Calculated properties

We ran r2SCAN with HSE06 band edges on a cobalt substitutional on hafnium (Co_Hf) in K₂HfH₆ (space group #189) (remark: further charges may be stable) and found that its zero-phonon line energy E_ZPL for capture of a hole by the defect with charge 0 is 2.86 eV, its structural relaxation energy after a defect of charge 0 captures a hole is 0.80 eV, its PL band maximum ħω_max for radiative capture of a VBM hole in charge state 0 is 2.05 eV and its luminescence band width at 300 K for capture of a hole by the defect with charge 0 is 0.87 eV.
When FeIn₂Te₃Se (space group #1) is calculated with r2SCAN+rVV10 shifted to the HSE06 gap, the RI at 589 nm (vibration direction 58° from a) is 2.97, the RI at 589 nm (24° from the c axis) is 3.15 and the refractive index at 589 nm in a direction 28° from the b axis is 3.23.
We ran r2SCAN+rVV10 shifted to the HSE06 gap on PaSnBr₆ (space group #12) and found that its static refractive index n(0) is 1.96, its electronic contribution to the dielectric constant is 3.83, its refractive index n (λ = 589 nm) is 2.01, its long-wavelength Δn is 0.107, its birefringence value (Δn) at λ = 589 nm is 0.123 and its Abbe number is 25.
We ran r2SCAN+rVV10 on MgSO₃·5H₂O (space group #1) and found that its volumetric mass density is 1.86 g/cm³, its energy relative to the most stable decomposition products is 48 meV/atom and its cohesive energy is 3.86 eV/atom.